{"formula": "Sc2ZrN3", "sg": "P-3m1", "xc": "r2SCAN meta-GGA", "unit-cell volume [Å³]": 69.54, "number of atoms in the cell": 6}
{"formula": "Zr4SiC2", "sg": "Cmcm", "xc": "DFT (PBEsol)", "unit-cell volume (28 atoms) [Å³]": 440.8}
{"formula": "Hf2SeS", "sg": "Imma", "xc": "r2SCAN meta-GGA", "unit-cell volume (16 atoms) [Å³]": 301.8}
{"formula": "Ca3AsP", "sg": "Pnma", "xc": "r2SCAN meta-GGA", "unit-cell volume (Z = 4) [Å³]": 522.6}
{"formula": "Y2MgGe2", "sg": "Immm", "xc": "r2SCAN meta-GGA", "unit-cell volume (10 atoms) [Å³]": 224.7}
{"formula": "Mo4Pt5Pd", "sg": "P4/mmm", "xc": "DFT (PBEsol)", "unit-cell volume [Å³]": 148.8, "number of atoms in the cell": 10}
{"formula": "RaN2", "sg": "C2/c", "xc": "DFT (PBEsol)", "unit-cell volume (12 atoms) [Å³]": 232.5}
{"formula": "RhSiS", "sg": "P2_1/c", "xc": "DFT (PBEsol)", "unit-cell volume [Å³]": 183.0, "number of formula units Z": 4}
{"formula": "HfZr2Se6", "sg": "P-31m", "xc": "rVV10", "unit-cell volume (Z = 1) [Å³]": 233.5}
{"formula": "Cs2Rb2BeAsP", "sg": "R3m", "xc": "PET-OMat-S (machine-learned potential)", "unit-cell volume (hexagonal axes, 21 atoms) [Å³]": 858.1, "volume per atom [Å³]": 40.86}
{"formula": "C13H15ClINO2", "sg": "P-1", "xc": "r²SCAN+rVV10", "unit-cell volume (66 atoms) [Å³]": 690.4, "volume per atom [Å³]": 10.46}
{"formula": "Ca2MgNSb", "sg": "P4/mmm", "xc": "DFT-LDA", "unit-cell volume [Å³]": 98.28, "number of atoms in the cell": 5}